Task: estimate the DFT (LDA) result for WAu3 (space group P63/mmc, No. 194).
Answer: volume of the conventional unit cell 130.6 Å³ and number of atoms in the cell 8

Q: What does DFT (r2SCAN) give for BaLu2S4 (space group Cmcm, No. 63)?
A: The unit cell volume (28 atoms) is 690.8 Å³.

Task: estimate the MACE-MPA-0 (machine-learned potential) result for Cs2TeBr3Cl3 (space group Cm).
Answer: unit cell volume 687.0 Å³, number of formula units Z 2 and volume per atom 38.16 Å³

Task: estimate the DFT (r2SCAN) result for TaWCN (space group P3m1, No. 156).
Answer: volume of the unit cell 42.60 Å³ and number of atoms in the cell 4

Task: estimate the DFT-PBEsol result for LaAuSeTe (space group R-3m).
Answer: unit cell volume (hexagonal axes, Z = 6) 692.2 Å³

Task: estimate the revPBE result for In2GaAlN4 (space group P3m1, No. 156).
Answer: volume of the unit cell (8 atoms) 111.4 Å³ and volume per atom 13.92 Å³

Task: estimate the rVV10 result for Re2SSeTe2 (space group R3m, No. 160).
Answer: cell volume V (hexagonal axes) 414.7 Å³ and number of formula units Z 3

Task: estimate the DFT (r2SCAN) result for alpha-CsPbI3.
Answer: unit cell volume (Z = 1) 255.9 Å³ and volume per atom 51.19 Å³

Q: What does DFT (LDA) give for GaSb3Se2Te4 (space group Cm, No. 8) (remark: doubtful: the cells may differ in a second way, such as a distortion that only some of them made, so their differences needn't come from the stated change)?
A: The unit cell volume is 556.9 Å³, the number of formula units Z is 2 and the volume per atom is 27.85 Å³.

Task: estimate the DFT (r2SCAN) result for MgRhAuIn (space group P4mm, No. 99).
Answer: unit cell volume (4 atoms) 68.16 Å³

Q: What does optB86b-vdW give for LiFePO4 (space group Pnma, No. 62)?
A: The unit cell volume (28 atoms) is 289.0 Å³ and the volume per atom is 10.32 Å³.

Task: estimate the vdW-DF-cx result for Ag5IO6 (space group R-3c).
Answer: unit cell volume (hexagonal axes, Z = 6) 968.4 Å³

Task: estimate the hybrid DFT (HSE06) result for SrNi2Si2N (space group Fmmm, No. 69).
Answer: unit cell volume 344.1 Å³ and number of atoms in the cell 24

Q: What does DFT (r2SCAN) give for Ir3PtGe4 (space group P4/mmm, No. 123)?
A: The volume of the conventional unit cell is 118.1 Å³, the number of atoms in the cell is 8 and the volume per atom is 14.76 Å³.

Task: estimate the DFT (LDA) result for InGaAs2 (space group Cm, No. 8).
Answer: volume of the unit cell 397.5 Å³ and number of formula units Z 4

Q: What does r²SCAN+rVV10 give for HgNiSe2 (space group C2/m, No. 12)?
A: The cell volume is 172.2 Å³ and the number of atoms in the cell is 8.

Task: estimate the DFT-PBEsol result for CsCl-type MgPd (space group Pm-3m, No. 221).
Answer: unit cell volume 31.00 Å³ and number of atoms in the cell 2

Q: What does N12 give for Ag6BiPSe8 (space group F-43m)?
A: The cell volume V is 1703 Å³ and the number of atoms in the cell is 64.

Task: estimate the DFT (r2SCAN) result for Pb5MgSe3S3 (space group P4/mmm, No. 123).
Answer: volume of the unit cell (12 atoms) 323.6 Å³

Q: What does DFT (r2SCAN) give for Heusler MnCo2Sb (space group Fm-3m)?
A: The unit-cell volume (16 atoms) is 213.1 Å³.

Q: What does SevenNet-l3i5 (machine-learned potential) give for GaAlO3 (space group R-3c)?
A: The conventional cell volume (hexagonal axes) is 285.3 Å³ and the number of atoms in the cell is 30.

Q: What does DFT (r2SCAN) give for Fe2TiAl (space group Fm-3m, No. 225)?
A: The cell volume (16 atoms) is 194.2 Å³.

Task: estimate the DFT (LDA) result for Y3As2Se (space group C2/m, No. 12).
Answer: unit-cell volume (Z = 2) 276.1 Å³

Task: estimate the DFT (LDA) result for rock-salt PbTe (space group Fm-3m, No. 225).
Answer: unit cell volume 256.4 Å³, number of formula units Z 4 and volume per atom 32.06 Å³